First-principles data

When MoP2 in Pa-3 is calculated with vdW-DF-cx, the unit cell volume (12 atoms) is 210.9 Å³. We ran r²SCAN+U on MgNiFeO4 in Imma and found that its conventional cell volume is 292.9 Å³, its number of atoms in the cell is 28 and its volume per atom is 10.46 Å³. When NiAgSe2S2 in P2/m is calculated with DFT-PBEsol, the volume of the unit cell (6 atoms) is 109.6 Å³. We ran DFT-r2SCAN on SiC in P3m1 and found that its unit cell volume (Z = 6) is 126.5 Å³. When Cs2TeO4 in Pnma is calculated with r²SCAN+rVV10, the cell volume (Z = 4) is 642.0 Å³ and the volume per atom is 22.93 Å³. We ran r²SCAN+rVV10 on BaPdIn2 in Cmcm and found that its unit cell volume is 426.4 Å³, its number of atoms in the cell is 16 and its volume per atom is 26.65 Å³. We ran DFT-r2SCAN on ZrRhAs in F-43m and found that its unit cell volume (Z = 4) is 224.2 Å³ and its volume per atom is 18.68 Å³. We ran r²SCAN+D3(BJ) on Cd3Mg2Se2Te3 in R3m and found that its unit-cell volume (hexagonal axes) is 940.7 Å³ and its number of atoms in the cell is 30. We ran MACE-MPA-0 (machine-learned potential) on double perovskite MgLa2GeO6 and found that its volume of the unit cell (hexagonal axes, Z = 3) is 361.8 Å³. When NaSrSb in P63/mmc is calculated with SCAN+rVV10, the unit-cell volume (6 atoms) is 187.9 Å³. When cubic CsGeCl3 in Pm-3m is calculated with PET-OMAD-S (machine-learned potential), the unit cell volume (Z = 1) is 141.6 Å³. We ran DFT-PBE on CoNiSi in P-62m and found that its cell volume (Z = 3) is 98.01 Å³. When YNi4SnAl2 in R-3m is calculated with DFT-r2SCAN, the unit cell volume (hexagonal axes) is 373.6 Å³ and the number of atoms in the cell is 24. We ran DFT (LDA) on MgZn3Se3Te in R3m and found that its volume of the conventional unit cell (hexagonal axes) is 581.4 Å³, its number of formula units Z is 3 and its volume per atom is 24.22 Å³. When rutile-type ZrO2 is calculated with DFT-r2SCAN, the cell volume V is 77.16 Å³, the number of formula units Z is 2 and the volume per atom is 12.86 Å³. We ran DFT-r2SCAN on BaPtCd2 in Cmcm and found that its cell volume V (16 atoms) is 418.1 Å³. We ran DFT-PBEsol on Li2CoSnS4 in I-42m and found that its unit cell volume is 323.7 Å³ and its number of formula units Z is 2. When BiGaO3 in Cmcm is calculated with DFT-HSE06, the unit-cell volume (Z = 4) is 271.2 Å³. We ran DFT-HSE06 on LaAlSe2 in Pmn2_1 and found that its unit cell volume (8 atoms) is 193.8 Å³ and its volume per atom is 24.22 Å³. When AuTa16Mo7O48 in P-1 is calculated with r²SCAN+U, the unit cell volume (Z = 1) is 865.4 Å³. We ran DFT-r2SCAN on SrCF in C2/m and found that its volume of the conventional unit cell (12 atoms) is 212.3 Å³ and its volume per atom is 17.69 Å³. When Cs5RbBr6 in P2/m is calculated with WC, the cell volume (Z = 1) is 444.4 Å³ and the volume per atom is 37.04 Å³. When AgNO3 in R3m is calculated with SevenNet-l3i5 (machine-learned potential), the unit-cell volume (hexagonal axes, Z = 3) is 201.4 Å³ and the volume per atom is 13.42 Å³. When Mg3N2 in R-3m is calculated with DFT-r2SCAN, the volume of the unit cell (hexagonal axes) is 216.8 Å³ and the number of atoms in the cell is 15.